First-principles data

With r²SCAN+U, we obtain for triclinic Fe₂Ti₃SnP₆O₂₄ in P1, #1 a unit cell volume of 450.0 Å³, a number of atoms in the cell of 36 and a volume per atom of 12.50 Å³. With r2SCAN, we obtain for LaRh3PtB in P6/mmm a volume of the conventional unit cell (Z = 2) of 190.4 Å³ and a volume per atom of 15.87 Å³. With LDA, we obtain for V5Ni in Cmmm a conventional cell volume (12 atoms) of 144.9 Å³. With r²SCAN+rVV10, we obtain for half-Heusler SnIrTa a cell volume of 235.9 Å³ and a number of formula units Z of 4. With PBEsol, we obtain for rhombohedral cadmium magnesium zinc oxide CdMgZn₄O₆ in R3, #146 a unit cell volume (hexagonal axes, Z = 3) of 450.1 Å³ and a volume per atom of 12.50 Å³. Calculations on monoclinic Al₂AsP in P2₁/m, #11 with PBEsol yield a cell volume of 178.9 Å³ and a number of formula units Z of 2. Calculations on monoclinic gallium carbide Ga₅C in C2/m, #12 with r2SCAN yield a volume of the unit cell (144 atoms) of 2543 Å³. With r2SCAN, we obtain for monoclinic mercury niobium oxide HgNb₂O₆ in C2/m, #12 a volume of the conventional unit cell of 245.5 Å³, a number of formula units Z of 2 and a volume per atom of 13.64 Å³. Calculations on triclinic Ca₃Al₂O₆ (tricalcium aluminate) in P1, #1 with r2SCAN yield a volume of the conventional unit cell of 164.8 Å³ and a number of atoms in the cell of 11. With PBEsol, we obtain for monoclinic Ga₄La₄SeS in C2/m, #12 a unit cell volume of 484.5 Å³ and a number of formula units Z of 2. Calculations on tetragonal ordered Al₂SiSe₀.₅S₀.₅ in I-42m, #121 with PBEsol yield a unit cell volume (16 atoms) of 358.8 Å³. With r2SCAN, we obtain for trigonal strontium magnesium chromium hydride SrMg₂CrH₈ in P-3m1, #164 a volume of the unit cell of 122.2 Å³, a number of atoms in the cell of 12 and a volume per atom of 10.18 Å³.